Rh₂Si (space group Fm3̄m) / GGA-PBEsol / crystallographic density Dx: 9.08 g/cm³ / ΔE vs. competing phases: 81 meV/atom / density of states at the Fermi energy: 0.72 per eV per atom; vs measured: Rh2Si (α-Co2Si type, Pnma): density = 9.9 g/cm³
AlInBeSiAs₄ (space group I4̄) / r2SCAN+rVV10 / crystallographic density Dx: 4.57 g/cm³ / ΔE vs. competing phases: 29 meV/atom / cohesive energy: 3.78 eV/atom
EuSb₁₁As₁₂Te₃₅I (space group Cm) / r2SCAN+rVV10 / crystallographic density Dx: 6.07 g/cm³ / ΔE vs. competing phases: 34 meV/atom / cohesive energy: 2.76 eV/atom
BeZnO₂ (space group I4̄2d) / r²SCAN / crystallographic density Dx: 4.91 g/cm³ / ΔE vs. competing phases: 43 meV/atom / cohesive energy: 4.98 eV/atom
Hg₂CuBSe₄ (space group I4̄) / r2SCAN+rVV10 / crystallographic density Dx: 7.44 g/cm³ / ΔE vs. competing phases: 38 meV/atom / cohesive energy: 3.04 eV/atom
CuAgPdS₄ (space group Imma) / r²SCAN / crystallographic density Dx: 5.158 g/cm³ / mean NN distance: 2.351 Å / a: 6.702 Å / lattice parameter b: 7.098 Å / unit-cell parameter c: 10.99 Å / average S-site bond length (first coordination sphere): 2.382 Å
YLF (YLF) / r²SCAN / crystallographic density Dx: 4.00 g/cm³ / ΔE vs. competing phases: -10 meV/atom / cohesive energy: 5.59 eV/atom; vs measured: density = 3.99 g/cm³ (scheelite)
TaGdCa₂O₆ double perovskite / r²SCAN / crystallographic density Dx: 6.43 g/cm³ / ΔE vs. competing phases: 15 meV/atom / cohesive energy: 6.73 eV/atom
Al₃Pd₂ (space group P6₃/mmc) / r²SCAN / crystallographic density Dx: 5.750 g/cm³ / mean NN distance: 2.513 Å / a: 3.885 Å / unit-cell parameter c: 12.98 Å / average Al-site bond length (first coordination sphere): 2.786 Å; vs measured: Al3Pd2 (P-3m1): density = 6.132 g/cm³ (X-ray)
Pd₆Sc₂B (space group Fm3̄m) / r²SCAN (remark: elastically unstable) / crystallographic density Dx: 9.11 g/cm³
Ni₇Mg₃As₄ (space group C2/m) / r²SCAN / crystallographic density Dx: 6.77 g/cm³ / ΔE vs. competing phases: 19 meV/atom / cohesive energy: 3.89 eV/atom / density of states at the Fermi energy: 0.54 per eV per atom
MoZn₄N₄ (space group P2₁) / r²SCAN / crystallographic density Dx: 6.00 g/cm³ / ΔE vs. competing phases: 40 meV/atom / cohesive energy: 3.69 eV/atom / density of states at the Fermi energy: 0.02 per eV per atom